Calculated properties

Q: What does vdW-DF3-opt2 give for DyHO (space group No. 166)?
A: The volume of the unit cell (hexagonal axes) is 225.7 Å³, the number of formula units Z is 6 and the volume per atom is 12.54 Å³.

Q: What does r²SCAN+rVV10 give for Br6HgNaU (space group No. 163)?
A: The volume of the unit cell is 638.3 Å³ and the number of atoms in the cell is 18.

Task: estimate the DFT (PBE) result for HfO6Sr2Ti (space group No. 123).
Answer: volume of the unit cell 132.6 Å³ and number of atoms in the cell 10

Q: What does PBE+U give for Co2Na3O4 (space group No. 63)?
A: The volume of the unit cell (36 atoms) is 480.2 Å³ and the volume per atom is 13.34 Å³.

Q: What does r²SCAN+U give for CrNdO4 (space group No. 141)?
A: The volume of the unit cell (Z = 4) is 343.9 Å³ and the volume per atom is 14.33 Å³.

Task: estimate the MACE-MPA-0 (machine-learned potential) result for GaMgNiO4 (space group No. 74).
Answer: volume of the unit cell (28 atoms) 288.1 Å³

Q: What does HSE06 hybrid DFT give for Cu2GeO3 (space group No. 36)?
A: The volume of the unit cell (Z = 4) is 485.5 Å³.

Q: What does rVV10 give for Al2Ge2O5 (space group No. 164)?
A: The volume of the unit cell is 103.0 Å³ and the number of atoms in the cell is 9.